First-principles data

Formula, Space group, System, Theory, Remark, Result
triclinic Cu₅Sc₅O₁₃, "P1, No. 1", -, r²SCAN, -, distance between the nearest copper and oxygen atoms 1.82 Å; distance between the nearest scandium and oxygen atoms 2.05 Å
tetragonal Rb₂NaMnF₆, "I4/mmm, No. 139", -, HSE, doubtful, calculated max. energy gap near EF 3.561 eV
orthorhombic YAu, "Pnma, No. 62", -, r²SCAN, -, reflectance at a wavelength of 450 nm 46 %; reflectance at a wavelength of 550 nm 52 %; reflectance at a wavelength of 633 nm 56 %; reflectance at a wavelength of 650 nm 57 %
hexagonal ZrPtNiGa, "P-6m2, No. 187", -, HSE, -, "near-Fermi-level density of states (DOS, window half-width ≈ 0.2 eV) 0.412 states/eV per atom"
monoclinic EuCu₂Sn₂, "C2/m, No. 12", -, r²SCAN, -, absolute value of eQV_zz/h at the copper nucleus 10.2 MHz; highest-frequency Cu NQR line 5.60 MHz; electric field gradient Vzz at Sn 18.2 ×10²¹ V/m²; (Vxx − Vyy)/Vzz at the Sn site 0.88
rhombohedral In₆SnBr₈, "R-3, No. 148", -, r2SCAN+rVV10, -, volume per atom 35 Å^3/atom
monoclinic Sr₃MoO₆, "P2₁/c, No. 14", -, r²SCAN, -, electron effective mass 1.18 mₑ
rhombohedral Cs₃Ce₃ThTe₈, "R-3m, No. 166", -, r2SCAN+rVV10, -, electron effective mass for density of states calculations 14 mₑ; CB effective density of states at 300 K 1.3e+21 cm⁻³; CB1–CB2 separation within the CBM spin channel 0.00 eV; E_CBM(opposite spin) − E_CBM 0.10 eV; valence-band density-of-states effective mass 22 mₑ; VB effective density of states at 300 K 2.6e+21 cm⁻³
tetragonal LaMnGe, "P4/nmm, No. 129", under uniaxial strain of +1% in the [001] direction, r2SCAN+SOC, -, net magnetization 1.0 μ_B/atom
hexagonal Pr₅Bi₃, "P6₃/mcm, No. 193", -, r2SCAN+rVV10, -, bulk modulus K 59 GPa
tetragonal ordered Sr₀.₅Ca₁.₅MnO₄, "P4mm, No. 99", -, r2SCAN+U shifted to the HSE06 gap, -, "calculated absorption onset energy minus bandgap 0.27 eV; direct absorption edge (α = 10 μm⁻¹) 3.49 eV; direct optical absorption coefficient α at λ = 589 nm 0.00 per μm; ideal solar cell efficiency η (thickness L = 0.5 μm, direct absorption) 7.3 %"
monoclinic Na₂MnTiS₄, "P2/m, No. 10", -, HSE, -, net magnetization 0.0 μ_B/atom